Simulation summary

orthorhombic Ge₂N₃H (space group Cmc2₁, no. 36) by r²SCAN+rVV10 → net magnetic moment 0.00 μB/formula unit
CaZr2H7 (space group I41md) by r2SCAN → magnetic moment 0.00 μB per formula unit
hexagonal NiMn₂S₃ (space group P6₃/mcm, no. 193) by r²SCAN+rVV10 → net moment per formula unit 0.00 μB
Li2HgO2 (space group I4/mmm) by HSE06 → net moment per formula unit 0.00 μB
β-K2CO3 (space group C2/c) by r2SCAN → net moment per formula unit 0.00 μB
rhombohedral Ni₃O₈ (space group R3̄, no. 148) by LDA (remark: not the ground state) → total magnetic moment per formula unit 0.00 μB
monoclinic Cd₂Ru₃O₈ (space group C2/m, no. 12) by LDA → total spin moment per formula unit 0.28 μB
tetragonal UAsSe (space group P4/nmm, no. 129) by PBEsol → net magnetic moment 2.25 μB/formula unit